DFT results

monoclinic CsH4AlO2F4 (C2/c, No. 15), H_i⁰ center, simulation box of 24 atoms; AM05 (remark: doubtful: differences from other cells or methods may come from unequal k-meshes, smearings or other settings); maximum local spin moment: 0.364 Bohr magnetons
hexagonal Y3CuGeS7 (P6_3, No. 173), at 300 kelvin; r2SCAN; phonon frequency below which 50% of the heat is carried: 42 cm⁻¹; phonon frequency below which 90% of the heat is carried: 92 cm⁻¹
CuAl(001)/Ta2Si(101) junction; r2SCAN+rVV10; work of separation (WoS): 3.67 J m⁻²; closest atomic contact across the interface: 2.24 Å; work function of CuAl minus that of Ta2Si: 0.410 eV
orthorhombic La2Cu3In (Fmmm, No. 69); r2SCAN; V_zz(In): 5.47 ×10²¹ V/m²; EFG asymmetry (In): 0.77; In quadrupolar coupling magnitude: 102 MHz; highest In NQR frequency: 16.2 MHz
tetragonal LaScCu2O2Te2 (P4mm, No. 99); MS2 (remark: doubtful: it includes the strain energy of another functional's geometry); enthalpy of formation: -1.8 eV atom⁻¹
tetragonal Zn2PtO4 (P4_322, No. 95), electrons; HSE06+SOC; Seebeck coefficient S at T = 300 K and doping concentration 1e+18 cm⁻³: -564 μV K⁻¹; Seebeck coefficient S at T = 300 K and doping concentration 1e+19 cm⁻³: -367 μV K⁻¹; Seebeck coefficient S at T = 300 K and doping concentration 1e+20 cm⁻³: -181 μV K⁻¹; Seebeck coefficient S at T = 300 K and doping concentration 1e+21 cm⁻³: -49 μV K⁻¹
hexagonal Rb2AgAuS2 (P-6m2, No. 187); PBEsol (remark: without LO-TO splitting); maximum zone-center phonon frequency (no LO-TO splitting): 216 cm⁻¹
Zr3SeS5 (R3), +0.5% biaxial strain in the (0001) plane; DD-RSH-CAM; computed bandgap energy: 1.9 eV
orthorhombic CaGaSb (Pnma, No. 62); r2SCAN+rVV10; convex hull distance ΔE_hull: 124 meV atom⁻¹; atomisation energy per atom: 3.35 eV atom⁻¹; ρ: 4.63 g/cm3; E_form (SOC): -0.666 eV atom⁻¹
cubic ScHfCuGa (F-43m, No. 216); r2SCAN; unscreened intraband plasma energy: 3.13 eV; lowest bulk plasmon energy: 14.64 eV; α_s (opaque sample): 47 %; fraction of daylight transmitted by a 10-nm-thick film: 28 %; average imaginary part of the interband relative permittivity (800–2500 nm): 32
orthorhombic SnSiO4 (Cmmm, No. 65); r2SCAN-L; average volume per atom: 10 A^3/atom
monoclinic TiIrTe4 (P2/m, No. 10); r2SCAN+rVV10; absorption cross section per unit volume of a small sphere in water from 400 to 700 nm: 13 μm²/μm³; absorption cross section per unit volume of a small sphere in water from 700 to 1350 nm: 4.9 μm²/μm³
ZrCoZn (P-62m); MVS; electronic density of states near the Fermi level (within about 0.2 eV): 0.907 states/eV per atom
B1 PuTe; r2SCAN; electronic density of states near the Fermi level (within about 0.4 eV): 1.294 states/eV per atom; spin polarization near the Fermi level: 84.93 %; maximum local spin moment: 5.409 Bohr magnetons
Hg0.375Zn0.625S/AlAs0.6875P0.3125 heterojunction (substrate: GaAs(110)); HSE06+SOC (remark: this method failed a lab check: barrier for electrons); CBM of AlAs0.6875P0.3125 relative to Hg0.375Zn0.625S: 0.729 eV
BiTeCl on WSi2N4; HSE06 with r2SCAN's spin-orbit shift (remark: unreliable, as it has next to no gap); computed band gap of WSi2N4: 2.73 eV; computed band gap of BiTeCl: 1.54 eV
Hf6Ga3Ge6SiTe2 (Imm2); r2SCAN+rVV10; ρ: 9.73 g/cm3; energy above the convex hull of competing phases: 26 meV atom⁻¹; atomisation energy per atom: 5.24 eV atom⁻¹; Fermi-level density of states: 0.29 per eV per atom
orthorhombic HfSnO4 (Cmmm, No. 65), O_i⁰ center, relative to the pure elements, supercell of 48 atoms; PBEsol; formation enthalpy: 1.6 eV
Ag2BeSnSe4 (I-4), Ag vacancy, site 2a at 0 0 0; DD-RSH-CAM; transition level ε(0/-) measured from the VBM: 0.06 eV; transition level ε(0/-) measured down from the CBM: 1.71 eV
triclinic SnHfSiGeO7 (P1, No. 1); r2SCAN; frequency of the lowest Γ-point optical mode (negative values denote imaginary frequencies): 67.32 cm⁻¹
Ca2NiCu2 (Immm); r2SCAN; enthalpy of formation: -0.1 eV atom⁻¹
triclinic C18H28Cl4N4O10S2Zn (P-1, No. 2), (100)-oriented surface, top layer H, then H (out of CH2), half a layer of H, C, CH (out of CH2) and H, from the bulk band edges; HSE06; surface electron affinity: 1.8 eV
trigonal Rh2CCl2 (P-3m1, No. 164); HSE06; computed bandgap energy: 0.0 eV
rhombohedral SmBiNi2O6 (R3, No. 146); r2SCAN+U; V_zz(Bi): 8.09 ×10²¹ V/m²; EFG asymmetry (Bi): 0.00; Bi quadrupolar coupling magnitude: 82.5 MHz; highest Bi NQR frequency: 13.8 MHz
orthorhombic Al5As2P2Sb (Imm2, No. 44); mTASK (remark: doubtful); m_e*: 0.35 mₑ
monoclinic Sr3CaSn4O12 (Pm, No. 6), holes; HSE06+SOC; Seebeck coefficient S at T = 900 K and doping concentration 1e+18 cm⁻³: 822 μV K⁻¹; Seebeck coefficient S at T = 900 K and doping concentration 1e+19 cm⁻³: 624 μV K⁻¹; Seebeck coefficient S at T = 900 K and doping concentration 1e+20 cm⁻³: 426 μV K⁻¹; Seebeck coefficient S at T = 900 K and doping concentration 1e+21 cm⁻³: 231 μV K⁻¹
cubic La6Sb4O12Se3 (Fd-3m, No. 227), 121Sb Mössbauer spectrum; r2SCAN; isomer shift (IS) at the Sb site relative to InSb: -3.51 mm/s; Sb quadrupole interaction eQV_zz: 14.91 mm/s; V_zz(Sb): -34.0 ×10²¹ V/m²; EFG asymmetry (Sb): 0.00
MgScO(BO3) (Pnma); r2SCAN; average QTAIM atomic volume of Mg: 4.8 Å³; average QTAIM atomic volume of Sc: 8.3 Å³; average QTAIM atomic volume of B: 1.6 Å³; average QTAIM atomic volume of O: 14.2 Å³
W–BeTe(001) interface; r2SCAN with HSE06 band edges (remark: this method failed a lab check: a barrier's change between two contacts on one III–V crystal; this method failed a lab check: a barrier's change between two nitrides or other such compounds on Si or Ge); n-SBH: 2.29 eV; p-SBH: 0.12 eV
cubic In3Se4 (P-43m, No. 215); r2SCAN+rVV10; enthalpy of formation: -0.6 eV atom⁻¹
Nb3Ge2 (P4/mbm); r2SCAN; energy of the highest-frequency phonon mode: 37 meV
hexagonal Ba7H12Cl2 (P-6, No. 174); r2SCAN; VB1–VB2 splitting: 0.00 eV